When Fe3 Mo1 V4 [Pmmm, #47] is calculated with DFT (r2SCAN), the cell volume V (8 atoms) is 105.0 Å³.

When Ga4 In1 Sb5 [I$\bar{4}$m2, #119] is calculated with revPBE, the cell volume V is 641.4 Å³, the number of atoms in the cell is 20 and the volume per atom is 32.07 Å³.

When Cu1 Ni1 O4 Sn1 [Imma, #74] is calculated with r2SCAN+U, the cell volume V is 314.2 Å³ and the number of atoms in the cell is 28.

We ran DFT (PBEsol) on Nb1 Si4 Ta5 Zr2 [Cmm2, #35] and found that its cell volume V is 395.7 Å³, its number of atoms in the cell is 24 and its volume per atom is 16.49 Å³.